DFT results

| Formula | Space group | Case | Method | Remark | Result |
|---|---|---|---|---|---|
| Bi(BF4)3 | P63/m | - | DFT-r2SCAN | - | CBM effective mass 2.60 m_e |
| Al3BN2P2 | P3m1 | neutral O interstitial, 32-atom cell, from the pure elements | DFT-HSE06 | doubtful: it includes the strain energy of another functional's geometry | defect formation energy -1.63 eV |